Computed values

[r2SCAN] rhombohedral ordered In0.5Ga2.5BN4 (R3m): calculated smallest direct gap = 1.217 eV
[r2SCAN] LaIr2O6 (P-31m): volume = 14 Å³/atom
[r2SCAN+U] trigonal LiPbUCl6 (P-31c): mean electron mass = 1.60 m_e
[r2SCAN] hexagonal HoRu3B2 (P6/mmm): wavelength (dip in reflectance) = 510 nm, reflectance (dip in reflectance) = 43 %
[r2SCAN] tetragonal CaCoPN (P4/nmm): electrons per atom (filled shells, Co 3d) = 8.1, band centre from the Fermi level (filled shells, Co 3d) = -2.31 eV, electrons per atom (filled shells, P 3p) = 3.2, band centre from the Fermi level (filled shells, P 3p) = -5.49 eV, electrons per atom (filled shells, N 2p) = 4.5, band centre from the Fermi level (filled shells, N 2p) = -3.77 eV
[r2SCAN+rVV10 with HSE06 band edges] Pm-3m FeNi3(100) on Fm-3m Cs2ZrCl6(100) (remark: this method failed a lab check: a barrier's change between two metals on one substrate): electron barrier = 1.41 eV, hole barrier = 3.52 eV
[r2SCAN+rVV10] Co2Si(001) (Pnma)/BaSb2O6(11-20) (P-31m) stack (remark: this method failed a lab check: work of separation): work of separation = 2.34 J/m²
[r2SCAN] monoclinic Bi2PdZrO6 (C2): energy of formation = -1.8 eV/atom
[HSE06] Ga3Al5As8 (Cm), Sn substituting for Al (site 3 of 4), 1 in 20: calculated widest gap near the Fermi level = 1.783 eV, calculated gap between filled and empty levels = 0.000 eV
[r2SCAN+U+rVV10] tetragonal V3As2O9 (P4bm) (remark: without LO-TO splitting): top optical phonon = 931 cm-1
[r2SCAN+rVV10] Cmcm HfTe5(010) on P-3m1 La2O3(01-11): shortest distance across = 3.30 Å, interface dipole = 0.24 eV
[r2SCAN+rVV10] orthorhombic Cs3MnS3 (Cmce): energy above hull = 23 meV/atom, cohesive energy = 3.43 eV/atom, density = 3.89 g/cm³